[OFR2] Zr₄Cr₂IrRh (P4/mmm): density of states within about 0.2 eV of the Fermi level = 0.682 states/eV per atom, spin polarisation near the Fermi level = -52.37 %, largest spin moment on one atom = 1.334 μB
[r2SCAN+rVV10] YNiGe₂ (R3̄m) (remark: doubtful: it includes the strain energy of another functional's geometry): energy of formation = -0.71 eV/atom
[HSE06 hybrid DFT] bixbyite indium(III) oxide (Ia3̄), vacancy-hydrogen pair (V_In–Hᵢ): binding energy (positive if they attract) (Fermi level at the conduction band's bottom) = 2.55 eV, binding energy (positive if they attract) (between neutral defects) = 2.17 eV
[r2SCAN meta-GGA] Mg₂ZnGa₃ (Cm): bulk modulus = 62 GPa
[r2SCAN meta-GGA] Fe7Ir (P4/mmm), neutral Ir vacancy, Ir-rich: defect formation energy = 2.84 eV
[r2SCAN meta-GGA] hydrogen hexacyanocobaltate(III) (P3̄1m), neutral nitrogen self-interstitial (Nᵢ), 32-site supercell: largest shift of a host atom = 0.165 Å
[r2SCAN+rVV10 shifted to the HSE06 gap] C₈H₁₂ClN₃O₃S (P2₁): onset of direct absorption at 1 per μm = 4.10 eV, theoretical onset above band gap = 0.03 eV, onset of direct absorption at 10 per μm = 4.26 eV, direct absorption at 589 nm = 0.00 per μm, efficiency of an ideal solar cell 0.5 μm thick by direct absorption = 0.0 %
[r2SCAN+U] CoGeO3 (C2/c): nearest neighbours (Ge–O) = 1.72 Å, nearest neighbours (Co–O) = 2.02 Å
[r2SCAN+rVV10 shifted to the HSE06 gap] CsLiScBr₅ (C2/c): onset of direct absorption at 1 per μm = 4.40 eV, theoretical onset above band gap = 0.13 eV, onset of direct absorption at 10 per μm = 4.63 eV, direct absorption at 589 nm = 0.00 per μm, efficiency of an ideal solar cell 0.5 μm thick by direct absorption = 0.0 %
[r2SCAN meta-GGA] Ca2RuCu3Ge4 (P-4m2): absorption of a small sphere in water (400 to 700 nm) = 23 μm²/μm³, absorption of a small sphere in water (700 to 1350 nm) = 4.4 μm²/μm³
[r2SCAN+rVV10] C₁₁H₁₄Cl₂O (P2₁): nearest neighbours (C–H) = 1.08 Å, nearest neighbours (C–O) = 1.23 Å, nearest neighbours (C–C) = 1.35 Å, nearest neighbours (C–Cl) = 1.77 Å
[r2SCAN meta-GGA] beta-Ga2O3 (C2/m): density = 5.93 g/cm³, energy above competing phases = -343 meV/atom, cohesive energy = 4.93 eV/atom; vs lab value: density 5.96 g/cm³ (β), cohesive energy 4.9031 eV per atom (β, monoclinic, 0 K)